DFT results

Hydrogen in an interstitial position (Hᵢ) in In₃BiTe₄ in I4/mmm, tetragonal was studied in r²SCAN+rVV10, where its binding energy of one added H atom equals -0.95 eV, its volume that one added H atom takes up equals 10.6 Å³ and its change of the cell's net moment with one H atom added equals 0.00 μB.